[r2SCAN meta-GGA] SrRuSi2 (P21/m): B_0 = 106 GPa
[HSE06 hybrid DFT] bixbyite In2O3 (Ia-3), Ga on In's site next to a vacancy of O (remark: shallow levels aren't counted): q (only stable state) = 2 e
[r2SCAN+D3] rocksalt lanthanum monoantimonide (Fm-3m): unit-cell parameter a = 6.527 Å; vs experiment: a = 6.47 Å (rock-salt)
[r2SCAN+rVV10] SrPaUS6 (P-31c): ⟨q_Bader⟩(Sr) = 1.61 e, ⟨q_Bader⟩(Pa) = 2.37 e, ⟨q_Bader⟩(U) = 2.20 e, ⟨q_Bader⟩(S) = -1.03 e
[r2SCAN+D4] KLiO (Cmce), (110) surface plane, 12.8 Å film: surface energy per unit area = 0.56 J/m2
[r2SCAN meta-GGA] GdPd2Ge (Pnma) (remark: metallic, and in good metals electrons carry most of the heat): B/G = 3.01, longitudinal speed of sound = 4.23 km s⁻¹, transverse elastic wave velocity v_t = 2.03 km s⁻¹, average speed of sound = 2.28 km s⁻¹, Debye temperature (Θ_D) = 257 K, minimum phonon thermal conductivity = 0.66 W/m·K
[r2SCAN meta-GGA] Hf2Pd4ZnAl (P-3m1) (remark: metallic, and in good metals electrons carry most of the heat): B/G = 3.26, longitudinal speed of sound = 4.60 km s⁻¹, transverse elastic wave velocity v_t = 2.15 km s⁻¹, average speed of sound = 2.42 km s⁻¹, Debye temperature (Θ_D) = 281 K, minimum phonon thermal conductivity = 0.76 W/m·K
[r2SCAN meta-GGA] Li4VTe3O12 (P2): number of 2p electrons per oxygen atom in filled states = 5.0, centre of gravity of the occupied O 2p states with respect to the top of the valence band = -3.94 eV